First-principles data

With PBE+U, we obtain for NaFe2F7 (space group Cmmm) a unit-cell volume of 254.4 Å³ and a number of atoms in the cell of 20.

Calculations on YInN2 (space group R-3m) with DFT (LDA) yield a unit-cell volume (hexagonal axes, 12 atoms) of 157.0 Å³.